Computed values

ScRh3 (space group Pm-3m)
functional: optB86b-vdW
unit cell volume: 59.12 Å³
number of atoms in the cell: 4

monoclinic VW₃Co₄Ge₄ (space group Pm, No. 6)
functional: r2SCAN+rVV10
unit cell volume: 154.9 Å³
number of atoms in the cell: 12
volume per atom: 12.91 Å³

orthoferrite SmFeO3 (space group Pnma)
functional: r2SCAN+D3
unit cell volume: 230.4 Å³
number of formula units Z: 4

trigonal TiSn₃S₇Se (space group P3m1, No. 156)
functional: rev-vdW-DF2
unit cell volume (Z = 1): 271.1 Å³

orthorhombic CdClF (space group Pmn2₁, No. 31)
functional: DFT (r2SCAN)
unit cell volume (6 atoms): 111.7 Å³

hexagonal Ti₆AgGa (space group P6̄m2, No. 187)
functional: r2SCAN+SOC
unit cell volume (8 atoms): 132.8 Å³

rock-salt barium selenide (space group Fm3̄m, No. 225)
functional: DFT (PBEsol)
unit cell volume (8 atoms): 281.0 Å³

tetragonal Ca₂MoFeSi₂ (space group P4̄m2, No. 115)
functional: DFT (PBEsol)
unit cell volume (Z = 1): 117.1 Å³
volume per atom: 19.52 Å³

tetragonal Fe₉Ga₂Al (space group I4/mmm, No. 139)
functional: DFT (PBE)
unit cell volume (24 atoms): 290.2 Å³

trigonal YIr₂O₆ (space group P3̄1m, No. 162)
functional: DFT (r2SCAN)
unit cell volume (Z = 1): 112.1 Å³

full-Heusler LiPd₂Ge
functional: HSEsol
unit cell volume: 211.8 Å³
number of formula units Z: 4
volume per atom: 13.24 Å³

Sr2Y2CP2 (space group P4/nmm)
functional: DFT (r2SCAN)
unit cell volume (28 atoms): 803.0 Å³

cubic LiTiRhPb (space group F4̄3m, No. 216)
functional: PET-OMAD-S+D3(BJ) (machine-learned potential)
unit cell volume: 242.0 Å³
number of formula units Z: 4

C10H9ClN2O (space group P-1)
functional: rVV10
remark: doubtful: the cell isn't fully relaxed
unit cell volume (Z = 2): 447.5 Å³

orthorhombic Fe₃Pd₅ (space group Cmmm, No. 65)
functional: DFT (PBEsol)
unit cell volume: 217.4 Å³
number of formula units Z: 2

HfTi2Zn (space group P4/mmm)
functional: DFT (LDA)
unit cell volume: 64.56 Å³
number of formula units Z: 1

CrTa2O6 (space group P42/mnm)
functional: r2SCAN+rVV10
unit cell volume: 199.3 Å³
number of formula units Z: 2

monoclinic La₃BiO₆ (space group P2₁/m, No. 11)
functional: DFT (r2SCAN)
unit cell volume: 328.4 Å³
number of atoms in the cell: 20
volume per atom: 16.42 Å³

Ir2PtCuAl4 (space group C222)
functional: DFT (r2SCAN)
unit cell volume: 219.8 Å³
number of atoms in the cell: 16

rhombohedral Mn₃GaVSe₈ (space group R3m, No. 160)
functional: DFT (PBEsol)
remark: doubtful
unit cell volume (hexagonal axes, Z = 3): 744.5 Å³

trigonal TaSi₃C₂Ge₂ (space group P3m1, No. 156)
functional: GFN1-xTB (tight binding)
unit cell volume: 122.8 Å³
number of atoms in the cell: 8

orthorhombic Hf₂TaC₂N (space group Imm2, No. 44)
functional: r2SCAN+SOC
unit cell volume (Z = 2): 140.6 Å³
volume per atom: 11.72 Å³

monoclinic HfZr₂N (space group C2/m, No. 12)
functional: DFT (r2SCAN)
unit cell volume: 144.6 Å³
number of formula units Z: 2

rhombohedral Ga₄BAs₅ (space group R3m, No. 160)
functional: DFT (PBEsol)
unit cell volume (hexagonal axes, Z = 3): 624.4 Å³